First-principles data

Zr4V4SiGe3 (I4mm) by r2SCAN+SOC => density of states within about 0.4 eV of the Fermi level 0.472 states/eV per atom
film of PZT 50/50 (110) [perovskite (100)] on lanthanum oxyfluoride (001) by r2SCAN+rVV10 => work of separation 1.87 J/m², shortest distance across 1.94 Å, interface dipole -1.72 eV
Sc3NiCu2 (Cmmm), -1.5% biaxial strain in the (001) plane by HSE06 => density of states within about 0.2 eV of the Fermi level 0.518 states/eV per atom, mean in-plane stress, positive in tension -2.373 GPa
Mg3Bi (I4/mmm) by r2SCAN => formation energy -0.09 eV per atom